Calculated properties

Formula	Space group	Theory	Result
MgHfO3	Pnma	r2SCAN meta-GGA	convex hull distance ΔE_hull 108 meV per atom; E_coh 6.68 eV per atom; mass density 7.39 g/cm3; spin-orbit-corrected formation energy per atom -3.360 eV per atom
K3B6O10Br	R3m	r2SCAN meta-GGA	convex hull distance ΔE_hull 0.0 meV per atom; E_coh 6.01 eV per atom; mass density 2.68 g/cm3
Ca3MgO4	Pmmm	r2SCAN meta-GGA	convex hull distance ΔE_hull 85 meV per atom; E_coh 5.49 eV per atom; mass density 3.40 g/cm3
NiTaO4	I41md	r2SCAN+U	convex hull distance ΔE_hull 90 meV per atom; mass density 7.83 g/cm3; spin-orbit-corrected formation energy per atom -2.212 eV per atom